Calculated properties

[r²SCAN] intermetallic Ta2FePd (P4/mmm): tantalum 5d density of states at the Fermi energy per eV per tantalum atom = 0.64, iron 3d density of states at the Fermi energy per eV per iron atom = 0.57, palladium 4d density of states at the Fermi energy per eV per palladium atom = 0.19